Calculated properties

- ScInSe3 (Cmc2_1, no. 36): HSE06 + SOC a-axis electrical conductivity per relaxation time σ/τ of the undoped material at 600 K 2.3e-05 ×10¹⁸ per Ω m s, a-axis electrical conductivity per relaxation time σ/τ of the undoped material at 900 K 0.0029 ×10¹⁸ per Ω m s, b-axis electrical conductivity per relaxation time σ/τ of the undoped material at 600 K 2.6e-05 ×10¹⁸ per Ω m s, b-axis electrical conductivity per relaxation time σ/τ of the undoped material at 900 K 0.0023 ×10¹⁸ per Ω m s, intrinsic electrical conductivity in the c direction divided by the relaxation time at 600 K 4e-05 ×10¹⁸ per Ω m s, intrinsic electrical conductivity in the c direction divided by the relaxation time at 900 K 0.0048 ×10¹⁸ per Ω m s
- CaNi12B6 (R-3m, no. 166): r²SCAN average volume of calcium atoms by Bader partitioning 12.8 Å³, average volume of nickel atoms by Bader partitioning 10.7 Å³, average volume of boron atoms by Bader partitioning 8.0 Å³
- MgVF4 (Pnma), temperature: 300: Boltzmann equation in PET-OMat, on a structure that the potential relaxed and DFT didn't fractional contribution of the wave-like channel to κ_ph at T = 300 K from the BTE using a machine-learning potential (MLP) 6.00 %, relative weight of the four-phonon channel in the scattering of phonons that carry heat, from MLIP-based Boltzmann transport at 300 K 8.0 %, MLIP-BTE mean free path Λ_50 at 50% thermal conductivity accumulation at 300 K 17.3 nm, aa component of the lattice thermal conductivity tensor at 300 K (phonon Boltzmann equation, ML interatomic potential) 5.57 W/m-K, lattice thermal conductivity along the b axis at 300 K from the Boltzmann transport equation with a machine-learning potential 5.22 W/m-K, c-axis phonon thermal conductivity κ_ph at T = 300 K (Boltzmann transport equation, MLFF) 14.98 W/m-K
- LiYbW2O8 (P2/c): HSE06 computed band gap 4.6 eV